DFT results

Al3AuHf3NiRh [P-6, no. 174]
functional: r2SCAN
energy above hull (E_hull): 1 meV/atom
cohesive energy: 5.58 eV/atom
total density of states (TDOS) at E_F: 0.22 per eV per atom
unrenormalised electronic heat capacity coefficient: 4.68 mJ/(mol K²)
ρ: 10.69 g/cm^3
formation energy with SOC: -0.780 eV/atom